MgCd2ZnTe4 (I-4, tetragonal)
functional: r²SCAN+rVV10
E_hull: 8 meV atom⁻¹
energy of cohesion: 2.66 eV atom⁻¹
density: 5.26 g/cc
ΔHf (incl. SOC): -0.633 eV atom⁻¹

V6O13 (C2/m, monoclinic)
functional: r²SCAN+U
Re εr at 633 nm wavelength: 4.8
imaginary dielectric function ε2(633 nm): 3.4